Within r2SCAN+rVV10, C11H14N4O2 [P1] is found to have an energy above hull of 237 meV/atom, a cohesive energy of 4.73 eV/atom and a density of 1.41 g/cm³.
Cu2O [Pn-3m] was studied in DFT (r2SCAN), where its energy above hull equals 27 meV/atom, its cohesive energy equals 4.03 eV/atom and its density equals 6.21 g/cm³. In the lab, Cu2O (Pn-3m) shows a cohesive energy of 1094.4 kJ/mol (standard enthalpy of atomisation at 298 K) and a density of 6 g/cm³ (cubic, 298 K).
Within r2SCAN+rVV10, RbAuI6 [P-1] is found to have an energy above hull of 6 meV/atom, a cohesive energy of 2.14 eV/atom, a density of 5.30 g/cm³ and a formation energy with spin-orbit coupling of -0.463 eV/atom.
BaVWO6 [C2] was studied in r2SCAN+U, where its energy above hull equals 48 meV/atom and its density equals 5.87 g/cm³.
Within r2SCAN+rVV10, CdAl2Br6Cl2 [P-3] is found to have an energy above hull of 50 meV/atom, a cohesive energy of 3.14 eV/atom and a density of 3.40 g/cm³.
YMnGeO5 [P-1] was studied in r2SCAN+U, where its energy above hull equals 18 meV/atom and its density equals 5.20 g/cm³.
C15H12O2 [P21] was studied in r2SCAN+rVV10, where its energy above hull equals 177 meV/atom, its cohesive energy equals 5.28 eV/atom and its density equals 1.41 g/cm³.
Within r2SCAN+U, MgMnP4O12 [C2/c] is found to have an energy above hull of 5 meV/atom and a density of 2.97 g/cm³.
KPbPuBr6 [P42nm] was studied in r2SCAN+U, where its energy above hull equals 37 meV/atom and its density equals 4.57 g/cm³.
Within DFT (r2SCAN), AlOF [P21/c] is found to have an energy above hull of 59 meV/atom, a cohesive energy of 5.94 eV/atom and a density of 3.24 g/cm³.
Within r2SCAN+rVV10, RbTl3U2Te6 [C2/m] is found to have an energy above hull of 45 meV/atom, a cohesive energy of 3.69 eV/atom, a density of 7.24 g/cm³ and a formation energy with spin-orbit coupling of -0.751 eV/atom.
Within r2SCAN+U+rVV10, WH2Br6 [C2/c] is found to have an energy above hull of 15 meV/atom and a density of 4.63 g/cm³.
Within r2SCAN+rVV10, Mg2In2Se4S [P-3m1] is found to have an energy above hull of 38 meV/atom, a cohesive energy of 3.59 eV/atom and a density of 4.65 g/cm³.
Within r2SCAN+rVV10, Rb2PbPuS4 [P2/m] is found to have an energy above hull of 0.0 meV/atom, a cohesive energy of 4.05 eV/atom, a density of 5.43 g/cm³ and a formation energy with spin-orbit coupling of -1.430 eV/atom.
KTl2NpBr6 [P21/c] was studied in r2SCAN+rVV10, where its energy above hull equals 46 meV/atom, its cohesive energy equals 3.48 eV/atom, its density equals 5.47 g/cm³ and its formation energy with spin-orbit coupling equals -1.479 eV/atom.
Zn2Sn2Sb3As [C2] was studied in r2SCAN+rVV10, where its energy above hull equals 11 meV/atom, its cohesive energy equals 2.83 eV/atom, its density equals 5.70 g/cm³ and its formation energy with spin-orbit coupling equals -0.113 eV/atom.